DFT results

With r2SCAN+rVV10, we obtain for amorphous Si–B–Ba–O–N (20.4 at.% Si, 11.6 at.% B, 8 at.% Ba, 47.4 at.% O and 12.6 at.% N) (remark: a learned potential made the glass) an average bond length of 2.011 angstrom and a ΔEf of -2.517 eV atom⁻¹.